Au-Hg compound AuHg2 (P63/mmc, no. 194), (11-26)-oriented surface by r²SCAN+rVV10 (remark: perhaps lowered by a distortion) => γ_surf 0.51 J/m²
Ni3Mo2O8(SeO3) (P-1, no. 2), (001)-oriented surface, top layer O, then 2 O by r²SCAN+U => γ_surf 0.55 J/m²
K2LiGaF6 (potassium lithium gallium fluoride) (Fm-3m, no. 225), (111)-oriented surface by DFT (r2SCAN) => γ_surf 0.47 J/m²
CuInGaO4 (P2/m), (10-1) surface by DFT (r2SCAN) => γ_surf 1.08 J/m²
Mg4HgS5 (magnesium mercury sulfide) (I4/m, no. 87), (100)-oriented surface by r²SCAN+rVV10 => γ_surf 0.68 J/m²
zinc-blende cuprous bromide, (331)-oriented surface by r²SCAN+rVV10 (remark: may be polar) => γ_surf 0.25 J/m²
CsRbTe3 (cesium rubidium telluride) (Cmc21, no. 36), (110)-oriented surface, 13.7 Å thin film by DFT (r2SCAN) => γ_surf 0.16 J/m²
Ag2BiNi2(AsO4)3 (I41/acd, no. 142), (101)-oriented surface by r²SCAN+U (remark: may be polar) => γ_surf 0.97 J/m²
ZrCuSiAs (P4/nmm), (001) surface by DFT (r2SCAN) => γ_surf 1.51 J/m²
HfPtPd2 (Cmcm), (001) surface, 9.2 Å film by DFT (PBEsol) => γ_surf 1.86 J/m²
Ba(AsF6)(BF4) (Pnma, no. 62), (100)-oriented surface, top layer 3 F, then F, As and 3 F by DFT (r2SCAN) => γ_surf 0.27 J/m²
Sr5Nb4O15 (strontium niobium oxide) (P-3m1, no. 164), (01-13)-oriented surface by r²SCAN+rVV10 => γ_surf 1.16 J/m²
TiIr5Si (titanium iridium silicide) (P4/mmm, no. 123), (113)-oriented surface by DFT (r2SCAN) => γ_surf 2.51 J/m²
Ba2CaWN4 (barium calcium tungsten nitride) (Fddd, no. 70), (101)-oriented surface, top layer Ba, then Ca by DFT (r2SCAN) => γ_surf 0.73 J/m²
Ag7CuCr8Hf8S32 (Fmm2), (001) surface by DFT (r2SCAN) (remark: may be polar) => γ_surf 0.67 J/m²
SnGe3 (P-4m2), (113) surface by DFT (r2SCAN) => γ_surf 0.88 J/m²
Na2Mn(NH2)4 (P21/c, no. 14), (10-1)-oriented surface, top layer H, then H (out of NaNH), NH2 (out of NaN3H3), H, NaN2H (out of NaN3H3), NaN (out of NaNH) and Mn by DFT (r2SCAN) => γ_surf 0.23 J/m²
half-Heusler MgPdSb (F-43m, no. 216), (110)-oriented surface, 15.5 Å thin film by HISS (remark: doubtful: it includes the strain energy of another functional's geometry) => γ_surf 0.95 J/m²
ZnAl3As3Se (Pmn21, no. 31), (110)-oriented surface by DFT (r2SCAN) => γ_surf 0.58 J/m²
triniobium germanide (P42/n, no. 86), (110)-oriented surface by DFT (r2SCAN) => γ_surf 1.89 J/m²
BaGaIO6 (P312, no. 149), (11-22)-oriented surface by DFT (r2SCAN) => γ_surf 0.91 J/m²
Na3NbSe4 (sodium niobium selenide) (Fdd2, no. 43), (110)-oriented surface by r²SCAN+rVV10 (remark: perhaps lowered by a distortion) => γ_surf 0.33 J/m²
BaRu2O6 (Pbam), (100) surface, 9.0 Å film by hybrid DFT (HSE06) (remark: doubtful: it includes the strain energy of another functional's geometry) => γ_surf 0.63 J/m²
LaSO (Cmce, no. 64), (110)-oriented surface, 10.7 Å thin film by CHGNet 0.3.0 (machine-learned potential) => γ_surf 0.53 J/m²